We ran r2SCAN+U on CuIr₂O₆ [#136] and found that its energy above the convex hull is 0.0 meV per atom, its density of states at the Fermi energy is 0.36 per eV per atom, its band value of the electronic specific heat coefficient is 7.56 mJ/(mol K²), its density ρ is 9.67 g/cm³ and its ΔHf (incl. SOC) is -0.928 eV atom⁻¹.